Computed values

Q: What does r2SCAN+U give for the zirconium molybdenum oxide Zr2MoO6 in P-1?
A: The heat of formation is -3.17 eV atom⁻¹.

Task: estimate the r2SCAN+rVV10 result for SbP2O6F2 in P-3.
Answer: EFG tensor eigenvalue V_zz for Sb 0.31 ×10²¹ V/m², Sb-site field-gradient asymmetry parameter 0.00, Sb quadrupolar coupling magnitude 4.12 MHz, frequency of the uppermost Sb NQR line 1.24 MHz, EFG tensor eigenvalue V_zz for P 4.58 ×10²¹ V/m² and P-site field-gradient asymmetry parameter 0.00

Q: What does r2SCAN with HSE06's shift give for amorphous Si-Al-Zr-O-N (cation ratio Si:Al:Zr = 43:34:23, N/(N+O) = 0.11) (remark: a learned potential made the glass)?
A: The calculated optical band gap E_g from the Tauc plot is 5.103 eV and the optical constant n at 633 nm is 1.768.

Q: What does DFT (r2SCAN) give for La2Rh4Ge3P in P-4m2?
A: The resistivity × MFP, worst axis is 37.6 ×10⁻¹⁶ Ω m².

Task: estimate the r2SCAN+rVV10 result for the interface between Bi(0001) and CaMoO4(112) (remark: this method failed a lab check: a work of adhesion's change between two substrates).
Answer: W_sep 0.32 J/m2 and adhesion work (no more than twice the surface energy of the metal) 0.32 J/m2

Task: estimate the r2SCAN+U result for Bi2FeGaO6 in Pc.
Answer: largest site-resolved magnetic moment 3.90 μB, net magnetization 0.00 T and energetic preference for ferromagnetism over the lowest-lying alternative ordering -153.3 meV per magnetic atom

Task: estimate the DFT (r2SCAN) result for the cobalt manganese sulfide Co2MnS4 in Imma.
Answer: ⟨q_Bader⟩(Co) 0.84 e, ⟨q_Bader⟩(Mn) 1.32 e and ⟨q_Bader⟩(S) -0.75 e

Task: estimate the r2SCAN shifted to the HSE06 gap + SOC result for Na2ZnPo2 in Ibam.
Answer: n_∞ 2.87, optical permittivity ε_opt 8.22, real refractive index (589 nm) 3.29, Δn(λ → ∞) 0.171, 589 nm birefringence 0.384 and lowest photon energy with direct absorption coefficient α_dir ≥ 1 μm⁻¹ 1.05 eV

Task: estimate the DFT (LDA) result for the (110) face of Hf2TiNi intermetallic in P4/mmm (11.0 Å film).
Answer: work function Φ 4.05 eV

Q: What does the study of doping limits (r2SCAN+rVV10, against HSE06's band edges) give for the mercury beryllium selenide Hg3BeSe4 in I-42m?
A: The n-type pinning energy below the CBM is -0.34 eV and the VBM-referenced Fermi energy at the hole-doping limit is -0.15 eV.

Q: What does DFT (r2SCAN) give for Rh4Pt3Sn intermetallic in C2/m?
A: The density of states at the Fermi level with spin-orbit coupling is 1.26 per eV per atom.

Q: What does r2SCAN + SOC give for La3Co2Sn7 intermetallic in Cmmm?
A: The Co orbital moment for magnetization along the c axis is 0.056 μB.

Task: estimate the DFT (r2SCAN) result for the lithium mercury indium fluoride LiHgInF6 in P4_2nm.
Answer: F 2p orbital occupancy per atom 5.7 and F 2p-band center vs. VBM (occupied states) -2.34 eV

Q: What does DFT (r2SCAN) give for the (111) face of palladium germanide PdGe2 in Fm-3m (top layer Ge, then Pd)?
A: The surface energy σ is 0.67 J/m2.

Task: estimate the DFT (r2SCAN) result for Cu substituting for Au (site 4 of 4) in Ca3Au8Si3 in P-1 (1 in 16) (remark: doubtful: it includes the strain energy of another functional's geometry).
Answer: substitution energy E_sub 0.20 eV

Task: estimate the DFT (r2SCAN) result for Mg3In8 intermetallic in C2/m (remark: metallic, and in good metals electrons carry most of the heat).
Answer: Pugh ratio (K/G) 4.75, longitudinal speed of sound 3.05 km s⁻¹, transverse speed of sound 1.24 km s⁻¹, Debye sound velocity v_D 1.40 km s⁻¹, characteristic Debye temperature Θ 144 K and minimum lattice thermal conductivity κ_min 0.37 W/mK

Q: What does rVV10 give for a neutral Se-on-Mo antisite (Se_Mo) (site 1 of 3) in Mo3SnS6Se2 in P3m1 (36-atom cell)?
A: The N(E) within ~0.4 eV of E_F is 0.160 states/eV per atom.

Task: estimate the HSE12 result for Ta2NbV3Mn6 intermetallic in Cmmm.
Answer: calculated bandgap energy 0.00 eV

Q: What does r2SCAN+rVV10 give for AgHgSe in C2/m?
A: The E_hull is 38 meV/atom, the cohesive energy (E_coh) is 2.34 eV atom⁻¹, the crystal density is 8.74 g/cm^3 and the formation energy E_f calculated with spin–orbit coupling (SOC) is -0.132 eV atom⁻¹.

Q: What does SG4 give for the zinc lead telluride ZnPbTe2 in P4/mmm?
A: The mean atomic volume is 28.1 A^3/atom.

Task: estimate the AM05 result for AlB2-type titanium diboride in P6/mmm (remark: without LO-TO splitting).
Answer: top zone-centre optical mode 909 cm-1

Task: estimate the hybrid DFT (HSE06) result for MoV intermetallic in Pm-3m.
Answer: mean atomic volume 14.1 A^3/atom

Q: What does DFT (r2SCAN) give for Mo2Rh3Ir3 intermetallic in Amm2?
A: The interband ε_2 at 3 eV is 41 and the interband ε_2 at 5 eV is 9.6.

Q: What does DFT (r2SCAN) give for CaHf2Pt2 intermetallic in I4/mmm?
A: The interband ε_2 at 0.5 eV is 46, the interband ε_2 at 0.75 eV is 42, the interband ε_2 at 1 eV is 30, the interband ε_2 at 1.25 eV is 20, the interband ε_2 at 1.5 eV is 17 and the interband ε_2 at 2 eV is 10.